| formula | symmetry | system | functional | computed electronic band gap [eV] |
|---|---|---|---|---|
| rhombohedral FrRb2Ag3P2 | R-3m | - | HSE06 hybrid DFT | 2.00 |
| monoclinic PtPuBr6 | C2/m | - | HSE06 hybrid DFT | 1.16 |
| monoclinic Ba2B6O9(OH)4 | P21 | at the r2SCAN geometry | G0W0@PBE | 8.39 |
| trigonal K3AcSb2O6 | P-3m1 | - | HSE06 hybrid DFT | 4.08 |